{"compound": "RhPt₆Cu", "space_group": "P4/mmm, No. 123", "method": "DFT-r2SCAN", "Rh 4d orbital occupancy per atom": 8.2, "DOS-weighted average of E − EF over occupied Rh 4d states [eV]": -2.81, "Pt 5d orbital occupancy per atom": 8.9, "DOS-weighted average of E − EF over occupied Pt 5d states [eV]": -3.53, "Cu 3d orbital occupancy per atom": 9.7, "DOS-weighted average of E − EF over occupied Cu 3d states [eV]": -2.25}
{"compound": "Hf₂Fe₃Ir", "space_group": "P6₃/mmc, No. 194", "method": "DFT-r2SCAN", "unscreened Drude plasma energy [eV]": 3.03, "lowest plasmon excitation energy [eV]": 18.78, "localized surface plasmon resonance quality factor −ε1/ε2 at 633 nm": 0.05, "solar absorptivity of the opaque material [%]": 38, "visible light transmittance of a 10 nm film [%]": 17, "bandwidth of hyperbolic dispersion [eV]": 0.00}
{"compound": "potassium cuprate(III) (KCuO₂)", "space_group": "Cmcm, No. 63", "method": "DFT-r2SCAN", "Pugh's ductility index (B/G)": 2.13, "longitudinal wave speed cL [km s⁻¹]": 4.53, "sound velocity vT (shear mode) [km s⁻¹]": 2.43, "mean sound velocity vm [km s⁻¹]": 2.72, "Debye temp. [K]": 313, "minimum lattice thermal conductivity [W/mK]": 0.78}
{"compound": "Ba₂ZnBiAs", "space_group": "P2₁/m, No. 11", "system": "electrons in the conduction band", "method": "HSE06 + spin-orbit coupling", "Seebeck coefficient (1e+18 cm⁻³ doping, 900 K) [μV/K]": 41, "Seebeck coefficient (1e+19 cm⁻³ doping, 900 K) [μV/K]": -400, "Seebeck coefficient (1e+20 cm⁻³ doping, 900 K) [μV/K]": -310, "Seebeck coefficient (1e+21 cm⁻³ doping, 900 K) [μV/K]": -129}
{"compound": "Cs₂Te₃", "space_group": "Cmc2₁, No. 36", "system": "fluorine incorporated on the tellurium sublattice (F(Te)), 8b site (0.25, 0.33, 0.85)", "method": "DD-RSH-CAM", "(+/0) defect level above the top of the valence band [eV]": 0.59, "(+/0) defect level below the bottom of the conduction band [eV]": 0.82, "(0/−) defect level above the top of the valence band [eV]": 0.94, "(0/−) defect level below the bottom of the conduction band [eV]": 0.47}
{"compound": "TiPdZn6", "space_group": "P4/mmm", "method": "DFT-r2SCAN", "calculated band-gap energy [eV]": 0.00}
{"compound": "NaAgPbBr₄", "space_group": "Imma, No. 74", "method": "r2SCAN+rVV10 shifted to the HSE06 gap", "refractive index n along [100] at λ = 589 nm": 2.07, "refractive index nb at 589 nm": 2.10, "refractive index n in the crystallographic c direction at λ = 589 nm": 2.09}
{"compound": "HgSn₄Se₅", "space_group": "I4/m, No. 87", "method": "DFT-PBEsol", "V/N [Å3/atom]": 25.6}
{"compound": "U₆Ni", "space_group": "I4/mcm, No. 140", "method": "DFT-r2SCAN", "unscreened Drude plasma energy [eV]": 2.61, "minimum unscreened plasma energy over polarizations [eV]": 2.18, "lowest plasmon excitation energy [eV]": 14.89, "localized surface plasmon resonance quality factor −ε1/ε2 at 633 nm": 0.31, "solar absorptivity of the opaque material [%]": 28, "visible light transmittance of a 10 nm film [%]": 10}
{"compound": "KAuS₅", "space_group": "Ibam, No. 72", "method": "DFT-r2SCAN", "average Bader volume of K [Å3]": 21.8, "average Bader volume of Au [Å3]": 26.7, "average Bader volume of S [Å3]": 26.2}
{"compound": "C10H10Br6N2O2U", "space_group": "P-1", "method": "r2SCAN+rVV10", "Vzz(N) [×10²¹ V/m²]": 1.74, "nitrogen electric field gradient (EFG) asymmetry parameter": 0.87, "magnitude of the N quadrupole coupling constant [MHz]": 0.861, "highest ν_NQR(N) [MHz]": 0.833, "Vzz(U) [×10²¹ V/m²]": 65.4, "uranium electric field gradient (EFG) asymmetry parameter": 0.09}
{"compound": "Hf₂AlBi₃", "space_group": "P4̄m2, No. 115", "method": "DFT-r2SCAN", "DOS-weighted average of E − EF over occupied Bi 6p states [eV]": -2.92}
{"compound": "CdSbO₂F", "space_group": "P2₁/m, No. 11", "system": "ε_biax = -0.5% in the (100) plane", "method": "SevenNet-l3i5+D3(BJ) (machine-learned potential)", "lowest optical phonon frequency at Γ (imaginary shown as negative) [cm-1]": -48.42}
{"compound": "NbAsS₂", "space_group": "P3̄m1, No. 164", "method": "DFT-r2SCAN", "magnetic moment [μB/atom]": 0.00}
{"compound": "Mg₂AgGa₃", "space_group": "Fmmm, No. 69", "method": "DFT-r2SCAN", "Ag 4d partial density of states at the Fermi level per eV per Ag atom": 0.063, "Ga 4s partial density of states at the Fermi level per eV per Ga atom": 0.093, "Ga 4p partial density of states at the Fermi level per eV per Ga atom": 0.39}
{"compound": "ZnPS3 on WSe2", "method": "HSE06 with r2SCAN's spin-orbit shift", "calculated band gap of WSe₂ [eV]": 1.72, "calculated band gap of ZnPS₃ [eV]": 3.43}
{"compound": "Ca4Al2Si2O11", "space_group": "C2", "method": "DFT-r2SCAN", "remark": "signs depend on the cell's orientation", "e34 [C m⁻²]": -0.03, "e36 [C m⁻²]": -0.07}
{"compound": "Y₅Sn₃C", "space_group": "P6₃/mcm, No. 193", "method": "DFT-r2SCAN", "ħω_p [eV]": 1.96, "r.m.s. Fermi speed [×10⁵ m/s]": 2.36, "figure of merit ρ0λ [×10⁻¹⁶ Ω m²]": 33.5, "minimum unscreened plasma frequency [eV]": 1.19, "ħω_p (max) [eV]": 2.95, "resistivity scaling figure of merit ρλ for the best axis [×10⁻¹⁶ Ω m²]": 16.1}
{"compound": "NbOBr₂Cl", "space_group": "C2, No. 5", "method": "r2SCAN+rVV10", "mean atoms-in-molecules (AIM) charge on Nb [e]": 2.48, "mean atoms-in-molecules (AIM) charge on O [e]": -1.07, "mean atoms-in-molecules (AIM) charge on Br [e]": -0.46, "mean atoms-in-molecules (AIM) charge on Cl [e]": -0.49}
{"compound": "IrPd₄Pt₄", "space_group": "I4/mmm, No. 139", "method": "DFT-r2SCAN", "mean ε2 over 800–2500 nm (interband only, no Drude term)": 67}
{"compound": "NaSrCeF₆", "space_group": "P3, No. 143", "method": "r2SCAN+U", "first-neighbor distance r(Na–F) [Å]": 2.35, "first-neighbor distance r(Ce–F) [Å]": 2.39, "first-neighbor distance r(Sr–F) [Å]": 2.49}
{"compound": "thenardite-type silver(I) sulfate", "system": "(111) facet, Ag-terminated, with O beneath, from the bulk band edges", "method": "DFT-r2SCAN", "CBM depth below vacuum [eV]": 4.01}
{"compound": "AgSb₃", "space_group": "R3̄m, No. 166", "method": "r2SCAN+rVV10", "Ag 4d partial density of states at the Fermi level per eV per Ag atom": 0.084, "Sb 5s partial density of states at the Fermi level per eV per Sb atom": 0.049, "Sb 5p partial density of states at the Fermi level per eV per Sb atom": 0.52}
{"compound": "HfTa₂CrC₃", "space_group": "R3m, No. 160", "method": "DFT-r2SCAN", "remark": "doubtful: a missing or small moment may come from starting with too little spin, or none", "enthalpy of formation [eV per atom]": -0.48}